Calculated properties

* InScSe2 [No. 194]: PBEsol, harmonic PBEsol first phonon gap edge ratio (upper/lower, 1 if gapless) 1.04, E_ZPE from PBEsol phonons 23.1 meV/atom, phonon entropy at 298 K calculated with the PBEsol functional 168.0 J/(mol K)
* CeNiIn [P-62m], element: Ni: PBEsol, harmonic PBEsol first phonon gap edge ratio (upper/lower, 1 if gapless) 1.23, E_ZPE from PBEsol phonons 22.5 meV/atom, phonon entropy at 298 K calculated with the PBEsol functional 121.5 J/(mol K), mean vibration frequency ⟨ω⟩ of nickel atoms with the PBEsol functional 131 cm⁻¹, PBEsol ⟨F⟩ of Ni 65 N/m, one-dimensional root mean square displacement of nickel atoms at 0 K (PBEsol) 0.0496 Å
* Mn4ZnN5 [No. 87]: PBEsol, harmonic PBEsol first phonon gap edge ratio (upper/lower, 1 if gapless) 1.08, E_ZPE from PBEsol phonons 56.5 meV/atom, phonon entropy at 298 K calculated with the PBEsol functional 211 J/(mol K), harmonic volumetric specific heat at 298 K calculated with PBEsol 3.88 MJ/(m³·K)
* beta-MnO2 [No. 136]: PBEsol, harmonic PBEsol first phonon gap edge ratio (upper/lower, 1 if gapless) 1, E_ZPE from PBEsol phonons 78.8 meV/atom, phonon entropy at 298 K calculated with the PBEsol functional 41.4 J/(mol K) [experiment: standard entropy = 53.05 J/(mol K) (pyrolusite, β)]
* SrLaAu3 [Cmcm]: PBEsol, harmonic PBEsol first phonon gap edge ratio (upper/lower, 1 if gapless) 1, E_ZPE from PBEsol phonons 15.3 meV/atom, phonon entropy at 298 K calculated with the PBEsol functional 253.5 J/(mol K)
* TiIn [P4/mmm]: PBEsol, harmonic PBEsol first phonon gap edge ratio (upper/lower, 1 if gapless) 1, E_ZPE from PBEsol phonons 30.4 meV/atom, phonon entropy at 298 K calculated with the PBEsol functional 66.4 J/(mol K)
* CoMnB3 [No. 63]: PBEsol, harmonic PBEsol first phonon gap edge ratio (upper/lower, 1 if gapless) 1.29, E_ZPE from PBEsol phonons 85.4 meV/atom, phonon entropy at 298 K calculated with the PBEsol functional 72.0 J/(mol K), harmonic volumetric specific heat at 298 K calculated with PBEsol 3.714 MJ/(m³·K)
* WB [Pnma]: PBEsol, harmonic PBEsol first phonon gap edge ratio (upper/lower, 1 if gapless) 2.28, E_ZPE from PBEsol phonons 67.4 meV/atom, phonon entropy at 298 K calculated with the PBEsol functional 42.4 J/(mol K) [experiment: WB (tetragonal, I41/amd): standard entropy = 33.1 J/(mol K) (298 K)]